DFT results

Compound; Method; Threshold gate voltage [V]; Base-10 logarithm of the gate leakage current density [A/cm²]; Channel sheet carrier density [10¹²/cm²]; EWF [eV]; Work of separation (WoS) [J m-2]
TiN/HfO2(2.61 nm)/SiO2(0.4 nm) MOS structure whose oxygen and contact planes respectively contain 2 N and 4 Ir; PBE; 0.418; -6.48; 4.64; 4.62; 4.05